Simulation summary

| Compound | Space group | System | Functional | Result |
|---|---|---|---|---|
| Lu3ScO6 | R-3 | - | r2SCAN meta-GGA | in-plane (ab) hole effective mass 5.7 m₀; mh* along c 7.1 m₀ |
| HfCoAl4 | Pmma | - | r2SCAN meta-GGA | resistivity–mean free path product along the worst axis 21.9 ×10⁻¹⁶ Ω m²; spin polarization of the current 9 % |
| 4H-SiC | - | O_i-Sc_Si complex | HSE06 hybrid DFT | pair binding energy (energy cost of separating the pair) for (Sc_Si-O_i)⁺ from Sc_Si⁰ + O_i⁺ 1.45 eV; pair binding energy (energy cost of separating the pair) for (Sc_Si-O_i)⁰ from Sc_Si⁰ + O_i⁰ 1.57 eV; pair binding energy (energy cost of separating the pair) for (Sc_Si-O_i)⁻ from Sc_Si⁻ + O_i⁰ 0.88 eV; pair binding energy (energy cost of separating the pair) for (Sc_Si-O_i)³⁻ from Sc_Si⁻ + O_i²⁻ 0.10 eV |
| NiGa14AlO24 | P1 | - | r2SCAN meta-GGA | rigidity modulus 80 GPa; E-modulus 209 GPa |